Computed values

Formula & Symmetry & Theory & Result \\
\hline
UCo2Si2 & I4/mmm & r²SCAN & stiffness coefficient c$_{11}$ 262 GPa; stiffness coefficient c$_{12}$ 98.8 GPa; stiffness coefficient c$_{13}$ 93.8 GPa; stiffness coefficient c$_{33}$ 290 GPa; stiffness coefficient c$_{44}$ 102 GPa; stiffness coefficient c$_{66}$ 104 GPa \\
ordered HfGa$_{0.5}$Al$_{0.5}$ & Amm2 & r²SCAN & stiffness coefficient c$_{11}$ 218 GPa; stiffness coefficient c$_{12}$ 119 GPa; stiffness coefficient c$_{13}$ 59.4 GPa; stiffness coefficient c$_{22}$ 163 GPa; stiffness coefficient c$_{23}$ 85.1 GPa; stiffness coefficient c$_{33}$ 246 GPa \\